DFT results

When krypton (No. 225) (at a pressure of 1 GPa) is calculated with HSE06+BSE, the electron–hole binding energy of the lowest direct excitonic state is 1.443 eV, the lowest optically allowed excitonic transition energy is 7.312 eV and the refractive index n at 589 nm with electron-hole interaction is 1.577. In experiments on Kr (fcc, Fm-3m) at ambient pressure, the exciton binding energy is 1.53 eV (Wannier series Rydberg, fitted for n >= 2). In experiments on Kr (solid, Fm-3m) at ambient pressure, the refractive index is 1.367 (at 589 nm, 67 K).